hexagonal Ba2PdAuBi2 (P-6m2, no. 187); r2SCAN+rVV10 (remark: metallic, and in good metals electrons carry most of the heat); bulk over shear modulus 2.22; longitudinal sound speed 3.02 km/s; transverse sound speed 1.60 km/s; mean sound speed 1.79 km/s; Debye temperature 168 K; minimum lattice thermal conductivity 0.34 W/(m K)
Ba3As2O (Pbam); r2SCAN+rVV10; bulk over shear modulus 1.72; longitudinal sound speed 3.59 km/s; transverse sound speed 2.05 km/s; mean sound speed 2.28 km/s; Debye temperature 222 K; minimum lattice thermal conductivity 0.46 W/(m K)
hexagonal YAu4Zn6 (P-6m2, no. 187); r²SCAN (remark: metallic, and in good metals electrons carry most of the heat); bulk over shear modulus 7.39; longitudinal sound speed 3.41 km/s; transverse sound speed 1.16 km/s; mean sound speed 1.31 km/s; Debye temperature 151 K; minimum lattice thermal conductivity 0.47 W/(m K)
Sr5Ga2Al3Sn (P-6m2); r²SCAN (remark: metallic, and in good metals electrons carry most of the heat); bulk over shear modulus 1.51; longitudinal sound speed 4.26 km/s; transverse sound speed 2.53 km/s; mean sound speed 2.80 km/s; Debye temperature 274 K; minimum lattice thermal conductivity 0.56 W/(m K)
trigonal MnBPO4(OH)2 (P3221, no. 154); r2SCAN+U; bulk over shear modulus 2.09; longitudinal sound speed 6.92 km/s; transverse sound speed 3.74 km/s; mean sound speed 4.18 km/s; Debye temperature 583 K; minimum lattice thermal conductivity 1.8 W/(m K)
rhombohedral PdO2 (R-3m, no. 166); r2SCAN+rVV10; bulk over shear modulus 1.78; longitudinal sound speed 4.72 km/s; transverse sound speed 2.67 km/s; mean sound speed 2.97 km/s; Debye temperature 393 K; minimum lattice thermal conductivity 1.1 W/(m K)
Zr3Ti3GaSb2 (P-62m); r²SCAN (remark: metallic, and in good metals electrons carry most of the heat); bulk over shear modulus 1.75; longitudinal sound speed 5.66 km/s; transverse sound speed 3.22 km/s; mean sound speed 3.58 km/s; Debye temperature 394 K; minimum lattice thermal conductivity 0.92 W/(m K)
β-CrO(OH) (Pmn21, no. 31); r2SCAN+U; bulk over shear modulus 1.58; longitudinal sound speed 8.63 km/s; transverse sound speed 5.06 km/s; mean sound speed 5.61 km/s; Debye temperature 841 K; minimum lattice thermal conductivity 2.6 W/(m K)
B20 RhSi (P213); r²SCAN (remark: metallic, and in good metals electrons carry most of the heat); bulk over shear modulus 2.58; longitudinal sound speed 6.63 km/s; transverse sound speed 3.35 km/s; mean sound speed 3.76 km/s; Debye temperature 478 K; minimum lattice thermal conductivity 1.4 W/(m K)
hexagonal Ta6NiSn2 (P-62m, no. 189); r²SCAN (remark: metallic, and in good metals electrons carry most of the heat); bulk over shear modulus 2.58; longitudinal sound speed 4.46 km/s; transverse sound speed 2.25 km/s; mean sound speed 2.53 km/s; Debye temperature 287 K; minimum lattice thermal conductivity 0.73 W/(m K)
Nb8Ga (Fmmm); r²SCAN (remark: metallic, and in good metals electrons carry most of the heat); bulk over shear modulus 3.59; longitudinal sound speed 5.29 km/s; transverse sound speed 2.39 km/s; mean sound speed 2.69 km/s; Debye temperature 307 K; minimum lattice thermal conductivity 0.82 W/(m K)
rhombohedral Mg2ScSbO6 (R3, no. 146); r²SCAN; bulk over shear modulus 1.74; longitudinal sound speed 8.03 km/s; transverse sound speed 4.58 km/s; mean sound speed 5.09 km/s; Debye temperature 681 K; minimum lattice thermal conductivity 1.9 W/(m K)